Simulation summary

crystal  space group  system  functional  remark  result
Zn4Te3Se  P-43m  Te vacancy  r2SCAN+rVV10 with HSE06 band edges  -  ZPL for capture of a valence-band hole (initial charge state -2) 1.29 eV; d_FC (hole capture, initial charge state -2) 0.25 eV; average phonon energy ⟨ħω⟩ for hole trapping at a defect of charge -2 20 meV; lower limit on the Huang–Rhys factor for hole capture by a center of charge -2 12.4; classical activation energy for non-radiative capture of a hole by the defect with charge -2 1.10 eV; emission peak energy for radiative hole capture in charge state -2 1.04 eV
wolframite-type nickel molybdate  P2/c, no. 13  +1.6% uniaxial strain along [010]  TASK  -  total magnetic moment per atom 0.33 μB per atom
LiMgScBr6  P-31c  -  r2SCAN+rVV10  -  first-neighbor distance r(Sc–Br) 2.65 angstrom; first-neighbor distance r(Mg–Br) 2.66 angstrom; first-neighbor distance r(Li–Br) 2.78 angstrom
Mg4Co7As6  Im-3m, no. 229  -  DFT-r2SCAN  -  plasma frequency 1.96 eV; root-mean-square Fermi velocity 2.80 ×10⁵ m/s; ρλ 37.9 ×10⁻¹⁶ Ω m²; current spin polarisation P -4 %
Mg2NbN3  Cmc2_1, no. 36  -  DFT-r2SCAN  -  size of the Nb NMR quadrupolar coupling C_Q 46.9 MHz; highest nuclear quadrupole resonance frequency of niobium 7.49 MHz
Sr3O(OH)4  P-3m1, no. 164  -  r2SCAN+rVV10 shifted to the HSE06 gap  -  direct absorption onset at α = 1 μm⁻¹ 5.05 eV; theoretical absorption onset relative to the band gap 0.04 eV; direct absorption onset at α = 10 μm⁻¹ 6.23 eV; direct-transition absorption coefficient α(589 nm) 0.00 per μm; maximum theoretical PV efficiency for a 0.5-micrometer-thick absorber (direct absorption only) 0.0 %
C4HClN2S2  P2_1/c, no. 14  -  r2SCAN+rVV10  -  mean Bader charge on carbon atoms 0.43 e; mean Bader charge on hydrogen atoms 0.16 e; mean Bader charge on nitrogen atoms -1.34 e; mean Bader charge on sulfur atoms 0.49 e; mean Bader charge on chlorine atoms -0.17 e
TiAsTe  Immm  (010) surface  DFT-r2SCAN  -  workfunction 4.96 eV
melt-quenched amorphous Zn–Ga–Zr–Al–O (21.5 at.% Zn, 9.9 at.% Ga, 6.9 at.% Zr, 4.7 at.% Al and 57.1 at.% O)  -  -  r2SCAN with HSE06's shift  a learned potential made the glass  refractive index at 633 nm 1.944
CaPtIrO6  P-31c  at 600 K  DFT-r2SCAN  -  κ-weighted median phonon group velocity for transport along the most conductive direction 2.1 km/s; median lifetime of phonons carrying heat along the best-conducting direction 6.4 ps
Tl3SbBr6  P2_1/c, no. 14  -  r2SCAN+rVV10  -  mean atomic volume 34.2 A^3/atom
Ti2Pt2Ni2InAl  P-4m2, no. 115  at 6 GPa  DFT-r2SCAN  -  frequency of the lowest Γ-point optical mode (negative values denote imaginary frequencies) 74.01 cm-1
BiScIn2O6  R3  -  DFT-r2SCAN  -  peak electromechanical coupling k² of the shear thickness mode 2.2 %; highest transverse thin-film piezoelectric coefficient e_31,f 1.18 C m⁻²; maximum piezoelectric energy-harvesting figure of merit (FOM) 6.6 GPa
SbSe2  Cm, no. 8  -  r2SCAN+rVV10  -  band gap pressure coefficient -31.6 meV/GPa; theoretical slope of E_g versus the natural logarithm of volume 0.87 eV; theoretical change in the smallest direct energy gap per unit volumetric strain 0.87 eV; incompressibility K 27.4 GPa
Fe2(SeO4)3  P21/c  -  r2SCAN+U and HSE06  -  high-frequency dielectric constant 3.44; ε_ionic 6.85; n 1.85; birefringence 0.031; sub-bandgap reflectance 0.090; α_el 24.7 Å³ per formula unit
Sc4AsSe3  I4/mmm  -  DFT-r2SCAN  -  formation enthalpy -1.79 eV/atom
Li2PbNiO4  Imma, no. 74  -  DFT-HSE06  -  max abs(m) in Ni atomic spheres 1.71 μB
AuAlS2  R-3m, no. 166  -  DFT-r2SCAN  without LO-TO splitting  ω_max(Γ) 469 cm-1
MgTaN2  R-3m, no. 166  -  DFT-r2SCAN  -  frequency of the lowest Γ-point optical mode (negative values denote imaginary frequencies) 210.9 cm-1
MgGaAlS4  I-4, no. 82  -  DFT-r2SCAN  -  16 component of the elastic stiffness tensor in Voigt notation -2.5 GPa
K3BP2  C2/c, no. 15  -  derived from HSE06, and from the study of doping limits (r2SCAN, against HSE06's band edges)  -  Fermi energy range ΔE_F between the two doping limits 2.48 eV
Cu2InS3  Fdd2, no. 43  -  DFT-r2SCAN  -  44 component of the elastic stiffness tensor in Voigt notation 39.0 GPa; 55 component of the elastic stiffness tensor in Voigt notation 38.2 GPa; 66 component of the elastic stiffness tensor in Voigt notation 14.8 GPa
Heusler HfCu2Al  -  V_Cu (q = 0) defect, 32-atom cell  DFT-HSE06  -  mean density of states in a window of roughly ±0.4 eV centred on E_F 0.238 states/eV per atom
Sr2La2CoW2O12  R-3m, no. 166  -  spin-polarised G₀W₀@HSE06 (with r2SCAN+U's spin-orbit coupling added)  -  conduction band edge spin splitting (HSE06+G0W0 with SOC) 0.12 eV; fundamental gap from one-shot GW on top of HSE06 including spin–orbit effects 2.96 eV; onset of unoccupied d states measured from E_C (G0W0+SOC, HSE06 starting point) 0.00 eV